Simulation summary

Q: What does VASP (PBEsol) give for CuGaO2:Mg ([Mg] = 10^17 cm⁻³, growth temperature 630 °C, anion share 0, Cu share 1) (remark: an upper limit)?
A: The log₁₀ of the concentration of compensating charges in cm⁻³ is 12.

Task: estimate the VASP (PBEsol) result for phosphorus-doped ZnTe with a dopant concentration of 10^17 cm⁻³, grown at 700 °C and anion share 0.5 (remark: an upper limit).
Answer: log₁₀ of the concentration of compensating charges in cm⁻³ 12

Q: What does our DFT code (r2SCAN) give for lithium-doped SnO with a dopant concentration of 10^19.6 cm⁻³, grown at 680 °C and anion share 1 (remark: an upper limit)?
A: The log₁₀ of the concentration of compensating charges in cm⁻³ is 12.

Q: What does our DFT code (r2SCAN) give for calcium-doped CuGaO2 containing 35 mol% CuScO2, with a dopant concentration of 10^17.7 cm⁻³, after growth in 10^0 bar of hydrogen at 650 °C, copper share 0.6 and anion share 0.5 followed by annealing at 500 °C (remark: hydrogen from H2 or its compound with the anion, whichever gives it the lower chemical potential)?
A: The log₁₀ of the concentration of compensating charges in cm⁻³ is 12.9.

Task: estimate the VASP (PBEsol with hybrid band edges) result for thallium-doped SnO with a dopant concentration of 10^17.5 cm⁻³, grown at 400 °C and anion share 1 (remark: an upper limit).
Answer: log₁₀ of the concentration of compensating charges in cm⁻³ 12

Task: estimate the VASP (PBEsol with hybrid band edges) result for magnesium-doped GaSe with a dopant concentration of 10^16.5 cm⁻³, grown at 900 °C and anion share 0.
Answer: log₁₀ of the concentration of compensating charges in cm⁻³ 17.56

Q: What does our DFT code (r2SCAN) give for Si, doped with 10^20.4 cm⁻³ B, grown at 1200 °C (remark: an upper limit)?
A: The log₁₀ of the concentration of compensating charges in cm⁻³ is 12.

Q: What does VASP (PBEsol) give for Be-doped diamond (C) with N_Be = 10^18.4 cm⁻³ and T_growth = 1700 °C (remark: an upper limit)?
A: The log₁₀ of the concentration of compensating charges in cm⁻³ is 12.

Q: What does our DFT code (r2SCAN) give for CuAlO2:Mg ([Mg] = 10^19.6 cm⁻³, growth temperature 350 °C, anion share 1, Cu share 1) (remark: an upper limit)?
A: The log₁₀ of the concentration of compensating charges in cm⁻³ is 12.